{"compound": "Na3LiP2O7", "space_group": "C2221", "method": "r2SCAN", "electron density of states mass [m_e]": 0.52, "effective density of conduction states at 300 K [per cm³]": 9.4e+18, "distance to the next conduction band [eV]": 0.98, "hole mass [m_e]": 10, "hole density of states mass [m_e]": 8.0, "effective density of valence states at 300 K [per cm³]": 5.7e+20}